Formula & Symmetry & Functional & Remark & Result \\
\hline
Sr4ON2 & P21/c & r²SCAN & - & total magnetic moment per formula unit 0.00 μB \\
CaZnSiO4·H2O & Cc, No. 9 & PBE0 & - & total magnetic moment 0.00 μB per formula unit \\
Te3Se3 & R3, No. 146 & r2SCAN+rVV10 & - & net magnetisation per formula unit 0.00 μB \\
CsPH2 & P21/m, No. 11 & r²SCAN & - & total spin moment 0.00 μB per formula unit \\
Sc4HfTaCo6 & I4/mmm, No. 139 & AM05 & another spin order may be lower & total spin moment 2.36 μB per formula unit \\
ScAl4Bi4 & P4/mmm, No. 123 & r2SCAN+rVV10 & the magnetic order is undecided & net magnetisation per formula unit 0.51 μB \\
BiGaS3 & Ama2, No. 40 & r2SCAN+rVV10 & - & magnetic moment 0.00 μB per formula unit \\
Ge3I4Br2 & P-3m1, No. 164 & r2SCAN+D4 & - & net moment 0.00 μB/formula unit \\
K2NaUCl6 & Fm-3m, No. 225 & CAM-B3LYP & another spin order may be lower & magnetic moment per formula unit 3.0 μB \\
CdGaBO4 & Pnma & HSE06 & - & magnetic moment per formula unit 0.00 μB \\
TaNi3Pt4 & I4/mmm, No. 139 & r²SCAN & the magnetic order is undecided & net moment 0.00 μB/formula unit \\
potassium hyperoxide & Immm, No. 71 & r2SCAN+rVV10 & the magnetic order is undecided & net moment 1.00 μB/formula unit \\
cubic perovskite BaRuO3 & Pm-3m & PBE & doubtful & total spin moment 2.11 μB/formula unit \\
MgHfN2 & I41/amd, No. 141 & HSE06 & - & total magnetic moment 0.00 μB per formula unit \\
cubic Heusler Mn3Ga & - & LDA & - & net moment 0.11 μB/formula unit \\
caesium tetrabromozincate & Pnma, No. 62 & r2SCAN+rVV10 & - & magnetic moment 0.00 μB/formula unit \\
A15 trimolybdenum silicide & - & r²SCAN & - & net magnetisation per formula unit 0.00 μB \\
ThUTe2 & P4/mmm, No. 123 & r²SCAN & - & net magnetic moment 0.00 μB/formula unit \\
Li3B5O8(OH)2 & P41212 & r²SCAN & - & total magnetic moment 0.00 μB per formula unit \\
In3Al5O12 & Ia-3d, No. 230 & r²SCAN & - & magnetic moment 0.00 μB per formula unit \\
Ba2FeTiO6 & I4/mmm & r²SCAN & - & total spin moment 0.00 μB/formula unit \\
molybdenum(III) sulfide & P21/m, No. 11 & r2SCAN+D3 & - & net magnetisation per formula unit 0.17 μB \\
K2NaAlP2 & Ibam, No. 72 & r²SCAN & - & magnetic moment per formula unit 0.00 μB \\
Cr5Te8 & P-3m1, No. 164 & PBEsol & - & total spin moment per formula unit 14.29 μB \\